First-principles data

## La2ZnO4 (Pnma, orthorhombic)
HSE06 results
net magnetization: 0.00 μB/atom

## RbCaAs (P4/nmm, tetragonal)
r2SCAN+rVV10 results
splitting of the top two valence bands: 0.00 eV

## Rb2In2(Te4O10)(TeO3)2 (P-1), on the r2SCAN structure
GLLB-SC results
computed min. direct gap: 5.17 eV

## SnZnAlGaOx glass (Sn:Zn:Al:Ga = 42:27:25:6)
r2SCAN+rVV10 results
remark: a learned potential made the glass; this method failed its lab check; its conductivities tend to be low
Allen–Feldman thermal conductivity κ_AF at T = 600 K: 0.941 W/(m K)

## chalcopyrite ZnGeAs2
HSE06 with spin–orbit coupling results
undoped conductivity σ along lattice vector a divided by scattering time τ at 600 K: 0.00021 ×10¹⁸ per Ω m s
undoped conductivity σ along lattice vector a divided by scattering time τ at 900 K: 0.0098 ×10¹⁸ per Ω m s
intrinsic σ/τ along c at 600 K: 0.00022 ×10¹⁸ per Ω m s
intrinsic σ/τ along c at 900 K: 0.010 ×10¹⁸ per Ω m s

## Mn2CrB6 (P6/mmm, hexagonal)
MACE-MPA-0 (machine-learned potential) results
G_VRH: 190.2 GPa
modulus of elasticity (Hill average): 450.4 GPa
elastic constant C11: 578.3 GPa
elastic constant C12: 151.1 GPa
elastic constant C13: 104.6 GPa
elastic constant C33: 342.2 GPa

## K10SrSi12 (I-43m, cubic)
r²SCAN results
principal EFG component V_zz at the Sr site: 0.00 ×10²¹ V/m²
principal EFG component V_zz at the Si site: -3.43 ×10²¹ V/m²
quadrupole asymmetry parameter for silicon: 0.54

## Ca3Pt9B2As (P-3m1)
r²SCAN results
size of the As NMR quadrupolar coupling C_Q: 48.7 MHz
highest pure quadrupole resonance frequency of arsenic: 24.4 MHz

## CsCl-type CoSi (Pm-3m), -4.5% biaxial strain in the (001) plane, other dimensions held
r²SCAN results
remark: doubtful
density of states within about 0.2 eV of the Fermi energy: 0.428 states/eV per atom

## CoAuCuBi3 (P-3m1), at 6 GPa
r²SCAN results
a: 4.251 Å
lattice constant c: 15.77 Å
crystal density: 12.73 g/cm³
⟨d_NN⟩: 2.644 Å
minimum first-shell distance around Cu: 2.499 Å
distance from copper to the furthest atom in its first coordination sphere: 2.789 Å

## YbCu4In (F-43m, cubic)
r²SCAN results
nearest-neighbour spacing d(Cu–Cu): 2.52 Å
first-neighbor distance r(Cu–In): 2.97 Å
first-neighbor distance r(Yb–Cu): 2.97 Å

## ordered Mg0.25Zn0.25Hg0.5Se0.25Te0.75 (Pmm2, orthorhombic)
PBEsol results
E_form: -0.38 eV per atom